Simulation summary

| Compound | Symmetry | Functional | Average partial charge on hafnium by Bader partitioning [e] | Average partial charge on tungsten by Bader partitioning [e] | Average partial charge on gold by Bader partitioning [e] |
|---|---|---|---|---|---|
| Hf$_2$WAu | P4/mmm | r2SCAN | 1.39 | -1.29 | -1.49 |